First-principles data

tetragonal AgGaGeSe4 (space group I-4) by r2SCANh -> enthalpy of formation -0.48 eV/atom
Na2NiAs2 (space group Cmcm) by r²SCAN -> net spin moment 0.00 μ_B/atom
rhombohedral La2O3 (space group R-3c) by r2SCANh -> calculated bandgap energy 5.01 eV; vs observed: La2O3 (P-3m1): band gap 6.0 eV
LiPSe2 (space group Cc) by r²SCAN -> electron DOS mass 1.22 m_e, smallest principal value of the conduction-band effective mass tensor 0.19 m_e, heaviest principal electron mass 5.95 m_e, interband spacing to the next-higher band at the electron band edge 1.76 eV, density of states effective mass of holes m_dh 1.90 m_e, effective hole mass m_h* along the direction of smallest mass 0.64 m_e